Simulation summary

At the r2SCAN+rVV10 level, SnTe [Pnma] shows a unit-cell volume (8 atoms) of 257.7 Å³. At the r2SCAN+rVV10 level, Ta2BS2 [R-3m] shows a conventional cell volume (hexagonal axes, Z = 3) of 239.7 Å³. At the r2SCAN+rVV10 level, Al2S3 [Cc] shows a unit cell volume (20 atoms) of 428.5 Å³ and a volume per atom of 21.43 Å³. According to PET-MAD-S 1.6+D3(BJ) (machine-learned potential), BS [Fmm2] has a unit cell volume (16 atoms) of 218.8 Å³.